DFT results

Compound  Symmetry  Case  Theory  Remark  Result  observed
Al2MgGeO6  P-3m1  -2.4% biaxial strain in (0001), no Poisson relaxation  GW (G0W0@HSE06)  -  calculated Eg^dir 3.998 eV  -
CoSn  Pnma  -  r2SCAN meta-GGA  -  abs(m_spin) on Co (SOC) 1.31 Bohr magnetons  -
Ca4Si2O7F2  P21/c  -  HSE06 hybrid DFT  -  calculated band gap 6.5 eV  -
Ga2Te3  Cc  temperature: 300  r2SCAN+rVV10  -  r2SCAN-BTE phonon thermal conductivity at 300 K, maximised over all directions 3.89 W/m-K; average LTC at 300 K excluding isotope scattering, from r2SCAN Boltzmann transport calculations 3.36 W/m-K; r2SCAN BTE 4ph share of heat-carrying phonon scattering at T = 300 K 11.6 %; phonon mean free path at which the normalized cumulative κL reaches 0.5 (BTE with r2SCAN, T = 300 K) 70.4 nm; κL along a at 300 K (BTE, r2SCAN) 3.55 W/m-K; b-axis lattice thermal conductivity at 300 K from the Boltzmann transport equation with r2SCAN 2.55 W/m-K  Ga2Te3 (defect zinc-blende, F-43m): thermal conductivity 0.5 W/(m K) (polycrystal, approximate, sintered pellet with in-plane vacancies, nearly temperature independent)
PdIrLa  Imma  -  r2SCAN meta-GGA  -  K0 150 GPa  -
FeV5  Cmmm  -  HSE06 hybrid DFT  -  density of states within about 0.2 eV of the Fermi energy 0.733 states/eV per atom  -
B2AsP  I-42d  -  r2SCAN + SOC  -  split-off energy Δso 0.12 eV; energy separation of the spin-split valence bands 0.00 meV; spin splitting ΔCB 0.00 meV  -
DyP5  P21/m  -  r2SCAN meta-GGA  -  electron density-of-states effective mass 0.72 m0; electron effective density of states (Nc) at 300 K 1.5e+19 cm^-3; splitting between the lowest and second-lowest conduction bands 0.73 eV; hole eff. mass 0.74 m0; density of states effective mass of holes 0.76 m0; effective density of states for holes at T = 300 K 1.7e+19 cm^-3  -
AuK2Br2Cl2  Fmmm  -  r2SCAN+rVV10  -  electron effective mass along b 0.81 m0; effective electron mass in the c direction 0.93 m0  -
glassy Se0.95Ge0.05  -  -  r2SCAN+rVV10  a learned potential made the glass  high-frequency dielectric constant 7.17; ε_static 8.76  -
NiCo4Fe  P-6  -  r2SCAN meta-GGA  -  mass density 8.98 g/cm3; formation energy with respect to competing phases 119 meV atom⁻¹; E_coh per atom 4.65 eV/atom; DOS at the Fermi level 0.99 per eV per atom  -
SrCuGa2  Cmcm  -  r2SCAN meta-GGA  -  volume 21 Å³/atom  -
glassy boron-carbon-hydrogen (57 at.% B, 22 at.% C and 21 at.% H, 1.436 g/cm3)  -  -  r2SCAN+rVV10  a learned potential made the glass  Young's modulus E 104.116 GPa; average coordination number 4.705; mean nearest-neighbour bond distance 1.720 Å; per-atom formation energy 0.206 eV/atom; mean normal stress (positive in compression) -2.898 GPa  -
ZnPbSe2  C2/m  -  DFT-LDA  doubtful: it includes the strain energy of another functional's geometry  formation energy per atom -0.4 eV/atom  -
Bi4PtPd2  C2/m  -  r2SCAN+rVV10  -  average atomic basin volume of palladium from Bader analysis 20.3 Å3; average atomic basin volume of platinum from Bader analysis 22.3 Å3; average atomic basin volume of bismuth from Bader analysis 26.6 Å3  -
CoKO2  I-42d  -  HSE06 hybrid DFT  -  site magnetic moment (max.) 2.84 Bohr magnetons; μ_0M_s 0.00 T; energetic preference for ferromagnetism over the lowest-lying alternative ordering -285 meV per magnetic atom  -